At the r2SCAN with HSE06 band edges level, an Al atom occupying a Si lattice site (Al_Si) in Ca4SiN4 (space group P2_1/c) (in the growth that favours it most) (remark: further charges may be stable) shows a formation energy with Fermi level at valence band top (charge +2) of 0.70 eV, a formation energy with Fermi level at valence band top (charge +1) of 1.02 eV, a formation energy with Fermi level at valence band top (charge 0) of 1.19 eV and a formation energy with Fermi level at valence band top (charge -1) of 1.92 eV. According to hybrid DFT (HSE06), Au3Cu2Ag intermetallic (space group C2/m) has a density of states within about 0.4 eV of the Fermi level of 0.219 states/eV per atom. According to r2SCAN+rVV10 and r2SCAN, AgIn2PSe2 (space group I-4m2) (remark: signs depend on the cell's orientation) has a piezoelectric stress coefficient (e15) of 0.21 C/m² and a piezoelectric stress coefficient (e31) of 0.18 C/m². At the r2SCAN+rVV10 level, Au(001) deposited on PtSi(011) shows a work of separation of 2.40 J/m², a work of adhesion (at most twice the metal's surface energy) of 2.40 J/m², a contact angle of 44 degrees and a spacing of 1.86 Å.